Simulation summary

FeNiTeO$_{6}$ (P4$_{2}$nm, tetragonal) was studied in r2SCAN+U, where its volume of the unit cell (18 atoms) equals 189.7 Å³.
GaInTl$_{2}$Se$_{4}$ (I$\bar{4}$2m, tetragonal) was studied in PET-MAD-S 1.6 (machine-learned potential), where its volume of the unit cell equals 444.7 Å³ and its number of atoms in the cell equals 16.
Within GGA-PBEsol, HfY$_{2}$MgO$_{6}$ (R3, rhombohedral) is found to have a cell volume (hexagonal axes, Z = 3) of 375.0 Å³.
Within r²SCAN, CoFeCsAs$_{2}$ (P4/nmm, tetragonal) is found to have a volume of the conventional unit cell of 226.1 Å³, a number of atoms in the cell of 10 and a volume per atom of 22.61 Å³.
Within r²SCAN, Pb5SSe4 (C2/m) is found to have a cell volume V of 577.8 Å³ and a number of atoms in the cell of 20.
Within PBE+D4, GaInN$_{2}$ (P$\bar{4}$m2, tetragonal) is found to have a unit-cell volume of 53.70 Å³ and a number of formula units Z of 1.
Within r2SCAN+rVV10, VLiTe$_{2}$ (C2/m, monoclinic) is found to have a volume of the unit cell of 184.0 Å³, a number of formula units Z of 2 and a volume per atom of 23.00 Å³.
Within r²SCAN, Hf$_{2}$BiKO$_{6}$ (Amm2, orthorhombic) is found to have a volume of the unit cell of 279.9 Å³ and a number of atoms in the cell of 20.